Simulation summary

Task: estimate the PBEsol+DMFT result for MoPtNi6 [Fmmm].
Answer: electronic specific heat coefficient Cel/T 24.568 mJ/(mol K²)

Task: estimate the PBEsol+DMFT result for Fe [Fm-3m] ([001]–[110] shear strain: +2.4%).
Answer: electronic specific heat coefficient Cel/T 7.231 mJ/(mol K²)
When unstrained Fe (α, Im-3m) is measured, the Sommerfeld coefficient is 5.02 mJ/(mol K²) (low-temperature heat capacity).

Task: estimate the PBEsol+DMFT result for AlSc3Ru2 [P4/mmm].
Answer: electronic specific heat coefficient Cel/T 7.974 mJ/(mol K²)

Task: estimate the PBEsol+DMFT result for NiSn2 [R-3m] (on the lattice of AuSn2).
Answer: electronic specific heat coefficient Cel/T 4.947 mJ/(mol K²)

Task: estimate the PBEsol+DMFT result for FeSn5 [I4/mcm].
Answer: electronic specific heat coefficient Cel/T 36.384 mJ/(mol K²)

Task: estimate the PBEsol+DMFT result for Ni3Sn-type Ti3In.
Answer: electronic specific heat coefficient Cel/T 11.076 mJ/(mol K²)

Task: estimate the PBEsol+DMFT result for NbWSiP [Imm2].
Answer: electronic specific heat coefficient Cel/T 1.308 mJ/(mol K²)

Q: What does PBEsol+DMFT give for TiGe [Cmcm]?
A: The electronic specific heat coefficient Cel/T is 2.594 mJ/(mol K²).

Task: estimate the PBEsol+DMFT result for Ru [Im-3m].
Answer: electronic specific heat coefficient Cel/T 6.558 mJ/(mol K²)
In experiments on Ru (P63/mmc), the Sommerfeld coefficient is 3 mJ/(mol K²).

Task: estimate the PBEsol+DMFT result for Ni2SiS4 [Fd-3m] (remark: doubtful: the run may have ended in a false, metastable or unconverged electronic or spin state).
Answer: electronic specific heat coefficient Cel/T 40.194 mJ/(mol K²)

Task: estimate the PBEsol+DMFT result for Ag2V3S6Te(10-10) surface [P-62m] (4.7 Å thick layer).
Answer: electronic specific heat coefficient Cel/T 26.71 mJ/(mol K²)

Task: estimate the PBEsol+DMFT result for TiVN2 [R-3m].
Answer: electronic specific heat coefficient Cel/T 10.212 mJ/(mol K²)

Q: What does PBEsol+DMFT give for V3S2 [I4/mmm] (at 6 GPa)?
A: The electronic specific heat coefficient Cel/T is 9.310 mJ/(mol K²).

Q: What does PBEsol+DMFT give for CoTe [I4/m]?
A: The electronic specific heat coefficient Cel/T is 6.062 mJ/(mol K²).

Q: What does PBEsol+DMFT give for Sr2HfMoO6 [Fm-3m]?
A: The electronic specific heat coefficient Cel/T is 43.25 mJ/(mol K²).

Q: What does PBEsol+DMFT give for B19 VPt [Pmma] (-1.6% axial strain in the [010] direction)?
A: The electronic specific heat coefficient Cel/T is 6.502 mJ/(mol K²).

Task: estimate the PBEsol+DMFT result for Nb2GaC [R3m].
Answer: electronic specific heat coefficient Cel/T 4.424 mJ/(mol K²)

Q: What does PBEsol+DMFT give for Mo2N [Pnnm]?
A: The electronic specific heat coefficient Cel/T is 5.259 mJ/(mol K²).

Q: What does PBEsol+DMFT give for ScCoFeGe2(100) surface [I-4m2] (3.9 Å thick layer)?
A: The electronic specific heat coefficient Cel/T is 46.590 mJ/(mol K²).

Task: estimate the PBEsol+DMFT result for Mn2AlB2 MAB phase (-2.4% (100) biaxial strain).
Answer: electronic specific heat coefficient Cel/T 13.395 mJ/(mol K²)

Task: estimate the PBEsol+DMFT result for VTaCSe2 [P3m1] (+1.5% (11-20) biaxial strain, out-of-plane dimension fixed).
Answer: electronic specific heat coefficient Cel/T 3.005 mJ/(mol K²)

Q: What does PBEsol+DMFT give for TiMoCu2 [Imm2]?
A: The electronic specific heat coefficient Cel/T is 14.972 mJ/(mol K²).

Task: estimate the PBEsol+DMFT result for MoNi7 [Fm-3m] (-4.5% (001) biaxial strain).
Answer: electronic specific heat coefficient Cel/T 30.680 mJ/(mol K²)

Q: What does PBEsol+DMFT give for NiPtCuAl5 [P4mm]?
A: The electronic specific heat coefficient Cel/T is 6.184 mJ/(mol K²).

Q: What does PBEsol+DMFT give for Ir2Ni [P-3m1]?
A: The electronic specific heat coefficient Cel/T is 10.452 mJ/(mol K²).

Task: estimate the PBEsol+DMFT result for the (100) surface of CsCo2S2 [I4/mmm] (5.6 Å film).
Answer: electronic specific heat coefficient Cel/T 15.210 mJ/(mol K²)

Task: estimate the PBEsol+DMFT result for MoSi2-type Ti2Pd [I4/mmm] (-2.25% uniaxial strain along [100]).
Answer: electronic specific heat coefficient Cel/T 5.373 mJ/(mol K²)

Q: What does PBEsol+DMFT give for a slab cut parallel to the (001) plane of Ti3Zn2O (with a thickness of about 8 Å, orientation given in the ordered crystal's own axes)?
A: The electronic specific heat coefficient Cel/T is 17.676 mJ/(mol K²).

Q: What does PBEsol+DMFT give for Lu3NiGa2In3 [P-62m]?
A: The electronic specific heat coefficient Cel/T is 6.192 mJ/(mol K²).

Task: estimate the PBEsol+DMFT result for Ta2CrIr [P4/mmm] (-2.4% biaxial strain in the (001) plane).
Answer: electronic specific heat coefficient Cel/T 6.528 mJ/(mol K²)

Task: estimate the PBEsol+DMFT result for Cr2Mn3Al [P4/mmm].
Answer: electronic specific heat coefficient Cel/T 12.588 mJ/(mol K²)

Q: What does PBEsol+DMFT give for Sb2CuCS2 [P3m1]?
A: The electronic specific heat coefficient Cel/T is 4.878 mJ/(mol K²).